Compound	Space group	Method	Result
barium lanthanum titanium oxide (Ba2La4Ti5O18)	R3m	r²SCAN	n-type DOS effective mass 5.6 m₀; NC (300 K) 3.3e+20 cm⁻³; E_CB2 − E_CB1 0.00 eV; effective mass of holes 3.5 m₀; mh* (DOS) 6.1 m₀; valence-band effective DOS at 300 K 3.8e+20 cm⁻³
Ba6Ge2NF	P21/c	r²SCAN+rVV10	n-type DOS effective mass 0.73 m₀; NC (300 K) 1.6e+19 cm⁻³; E_CB2 − E_CB1 0.14 eV; effective mass of holes 0.82 m₀; mh* (DOS) 2.3 m₀; valence-band effective DOS at 300 K 8.8e+19 cm⁻³
KPd2(PO4)3	R-3	r²SCAN	n-type DOS effective mass 11 m₀; NC (300 K) 9e+20 cm⁻³; E_CB2 − E_CB1 0.00 eV; effective mass of holes 6.0 m₀; mh* (DOS) 12 m₀; valence-band effective DOS at 300 K 1e+21 cm⁻³
C8H8FNO2	P2_1/c	r²SCAN+rVV10	n-type DOS effective mass 6.6 m₀; NC (300 K) 4.2e+20 cm⁻³; E_CB2 − E_CB1 0.00 eV; effective mass of holes 8.6 m₀; mh* (DOS) 11 m₀; valence-band effective DOS at 300 K 9.7e+20 cm⁻³
NaPb2BiSe4	P2/m	r²SCAN+rVV10	n-type DOS effective mass 0.16 m₀; NC (300 K) 1.5e+18 cm⁻³; E_CB2 − E_CB1 0.49 eV; effective mass of holes 0.75 m₀; mh* (DOS) 1.4 m₀; valence-band effective DOS at 300 K 4.2e+19 cm⁻³
lead lanthanum uranium sulfide (Pb2LaUS6)	R3	r²SCAN+rVV10	n-type DOS effective mass 8.5 m₀; NC (300 K) 6.2e+20 cm⁻³; separation between the lowest conduction band and the next one of the same spin 0.02 eV; mh* (DOS) 14 m₀; valence-band effective DOS at 300 K 1.3e+21 cm⁻³; spacing between the uppermost valence band and the next one of like spin 0.18 eV
NaCr3Se3	P63/m	r²SCAN	n-type DOS effective mass 2.8 m₀; NC (300 K) 1.2e+20 cm⁻³; separation between the lowest conduction band and the next one of the same spin 0.12 eV; effective mass of holes 5.5 m₀; mh* (DOS) 9.1 m₀; valence-band effective DOS at 300 K 6.8e+20 cm⁻³
potassium thallium neodymium iodide (KTl2NdI6)	R3	r²SCAN+rVV10	n-type DOS effective mass 5.3 m₀; NC (300 K) 3.1e+20 cm⁻³; E_CB2 − E_CB1 0.00 eV; effective mass of holes 1.4 m₀; mh* (DOS) 1.3 m₀; valence-band effective DOS at 300 K 3.7e+19 cm⁻³
lithium thallium strontium bromide (LiTlSr2Br6)	R3	r²SCAN+rVV10	n-type DOS effective mass 0.99 m₀; NC (300 K) 2.5e+19 cm⁻³; E_CB2 − E_CB1 0.83 eV; effective mass of holes 5.7 m₀; mh* (DOS) 9.5 m₀; valence-band effective DOS at 300 K 7.4e+20 cm⁻³
Bi6TiO8(PO4)2	C2	r²SCAN	n-type DOS effective mass 6.3 m₀; NC (300 K) 3.9e+20 cm⁻³; E_CB2 − E_CB1 0.33 eV; effective mass of holes 5.6 m₀; mh* (DOS) 12 m₀; valence-band effective DOS at 300 K 1e+21 cm⁻³
sodium iron oxide (Na3FeO3)	Cc	r²SCAN+U	n-type DOS effective mass 0.49 m₀; NC (300 K) 8.6e+18 cm⁻³; separation between the lowest conduction band and the next one of the same spin 0.58 eV; energy offset to the CBM of the other spin channel 0.01 eV; effective mass of holes 37 m₀; mh* (DOS) 13 m₀
Ba4PNI2	P2/m	r²SCAN+rVV10	n-type DOS effective mass 0.64 m₀; NC (300 K) 1.3e+19 cm⁻³; E_CB2 − E_CB1 1.05 eV; effective mass of holes 4.4 m₀; mh* (DOS) 6.3 m₀; valence-band effective DOS at 300 K 3.9e+20 cm⁻³
rubidium palladium gold oxide (Rb2PdAuO4)	Amm2	r²SCAN	n-type DOS effective mass 12 m₀; NC (300 K) 9.8e+20 cm⁻³; separation between the lowest conduction band and the next one of the same spin 0.02 eV; energy offset to the CBM of the other spin channel 1.68 eV; effective mass of holes 1.5 m₀; mh* (DOS) 2.5 m₀
Tb3O2(SeO3)2Cl	Pnma	r²SCAN	n-type DOS effective mass 4.5 m₀; NC (300 K) 2.4e+20 cm⁻³; E_CB2 − E_CB1 0.00 eV; effective mass of holes 2.5 m₀; mh* (DOS) 5.0 m₀; valence-band effective DOS at 300 K 2.8e+20 cm⁻³
Tl2CdSnSe4	I-42m	r²SCAN+rVV10	n-type DOS effective mass 0.52 m₀; NC (300 K) 9.4e+18 cm⁻³; E_CB2 − E_CB1 0.92 eV; effective mass of holes 0.50 m₀; mh* (DOS) 0.59 m₀; valence-band effective DOS at 300 K 1.2e+19 cm⁻³
YbBi2O4Cl	P4/mmm	r²SCAN	n-type DOS effective mass 15 m₀; NC (300 K) 1.5e+21 cm⁻³; separation between the lowest conduction band and the next one of the same spin 0.81 eV; effective mass of holes 5.6 m₀; mh* (DOS) 7.3 m₀; valence-band effective DOS at 300 K 4.9e+20 cm⁻³